First-principles data

Within HSE12, In5GaSb5As (space group P3m1) ((0001) biaxial strain, ε = +1.5%) is found to have a calculated lowest direct band-gap energy E_dir of 0.237 eV.

Mg2Zn3SeS4 (space group Cm) was studied in G0W0 with spin-orbit coupling, where its calculated bandgap energy equals 3.80 eV.